Calculated properties

monoclinic K<sub>5</sub>NaCl<sub>6</sub> (C2/m, #12) by r2SCAN+rVV10 → atomic volume 28.8 Å^3/atom
monoclinic Co<sub>5</sub>Ir (C2/m, #12), Mössbauer hyperfine parameters of 193Ir by r²SCAN → isomer shift (IS) at the Ir site relative to Ir metal 0.40 mm/s
SnGe2Si (I-42d), at 300 K by r²SCAN → lattice thermal conductivity along the a axis 30 W/(m K), κ<sub>L</sub>,b 30 W/(m K), lattice thermal conductivity κ<sub>l</sub> in the c direction 26 W/(m K)
monoclinic Sr<sub>2</sub>TiVO<sub>6</sub> (C2/m, #12) by r2SCAN+U → mean V spin moment together with the spin it induces in its surroundings 1 Bohr magnetons
orthorhombic Y<sub>3</sub>AsSe<sub>2</sub> (Immm, #71) by r²SCAN → ρ × λ (worst axis) 18.8 ×10⁻¹⁶ Ω m²
orthorhombic ordered ZnGa<sub>0.8</sub>Al<sub>0.2</sub> (Pmmn, #59) by r²SCAN → Re ε<sub>r</sub> at 633 nm wavelength -44, imaginary part of the dielectric function at 633 nm 30
Rb3BaMg2Cl9 (P-3m1) by r2SCAN+rVV10 shifted to the HSE06 gap → RI (long-wavelength limit) 1.63, high-frequency dielectric constant 2.66, n(589 nm) 1.65, long-wavelength Δn 0.019, birefringence (λ = 589 nm) 0.021, V<sub>d</sub> 49
Na2MgGeO4 (Pc), at 600 K by r²SCAN → κ<sub>L</sub> 3.8 W/(m K), isotopically pure lattice thermal conductivity 3.8 W/(m K), phonon thermal conductivity for a grain size of 100 nm 3.0 W/(m K), thermal diffusivity due to phonons 1.3 mm²/s, volumetric specific heat at constant volume 2.87 MJ/(m³ K), heat-capacity-weighted anharmonic phonon linewidth as a percentage of frequency 4.3